Calculated properties

| compound | symmetry | theory | result |
|---|---|---|---|
| TlCuTeSe3 | Cmcm | r2SCAN+rVV10 | density of states at the Fermi level with spin-orbit coupling 0.33 per eV per atom |
| monoclinic PtAu₂In₂Bi₂ | No. 12 | r2SCAN+rVV10 | density of states at the Fermi level with spin-orbit coupling 0.35 per eV per atom |
| orthorhombic Sr₃Zn₄Sn₄ | No. 71 | DFT-r2SCAN | density of states at the Fermi level with spin-orbit coupling 0.26 per eV per atom |
| orthorhombic SrCaPtAg | No. 38 | DFT-r2SCAN | density of states at the Fermi level with spin-orbit coupling 0.40 per eV per atom |
| cubic MgTaFe₄ | No. 216 | DFT-r2SCAN | density of states at the Fermi level with spin-orbit coupling 0.40 per eV per atom; atomization energy per atom with SOC 4.58 eV atom⁻¹ |
| orthorhombic CaLa₂Pt | No. 63 | DFT-r2SCAN | density of states at the Fermi level with spin-orbit coupling 0.89 per eV per atom; atomization energy per atom with SOC 4.34 eV atom⁻¹ |
| tetragonal Y₄AuAl₃ | No. 123 | DFT-r2SCAN | density of states at the Fermi level with spin-orbit coupling 0.50 per eV per atom |
| tetragonal Er₂Os₃Ga₁₀ | No. 127 | DFT-r2SCAN | density of states at the Fermi level with spin-orbit coupling 0.19 per eV per atom |
| Zr6WTe2 | P-62m | DFT-r2SCAN | density of states at the Fermi level with spin-orbit coupling 0.76 per eV per atom |
| monoclinic LiPb₂OsO₆ | No. 14 | DFT-r2SCAN | density of states at the Fermi level with spin-orbit coupling 0.30 per eV per atom |
| orthorhombic Ba₃Pd₂Sb₃ | No. 63 | r2SCAN+rVV10 | density of states at the Fermi level with spin-orbit coupling 0.23 per eV per atom |
| CuAu2Zn6 | C2/m | DFT-r2SCAN | density of states at the Fermi level with spin-orbit coupling 0.22 per eV per atom |
| tetragonal FePt₂Cu | No. 139 | DFT-r2SCAN | density of states at the Fermi level with spin-orbit coupling 0.41 per eV per atom; atomization energy per atom with SOC 5.01 eV atom⁻¹ |
| monoclinic Na₂PaI₈ | No. 12 | r2SCAN+rVV10 | density of states at the Fermi level with spin-orbit coupling 0.05 per eV per atom |
| orthorhombic PbNb₂F₁₁ | No. 72 | DFT-r2SCAN | density of states at the Fermi level with spin-orbit coupling 0.10 per eV per atom |
| tetragonal TiNi₂Ir | No. 123 | DFT-r2SCAN | density of states at the Fermi level with spin-orbit coupling 0.54 per eV per atom; atomization energy per atom with SOC 5.63 eV atom⁻¹ |